1. Ba₂NdRuO₆ in C2/m, no. 12: DFT (r2SCAN) Curie–Weiss temperature excluding 4f moments -218 K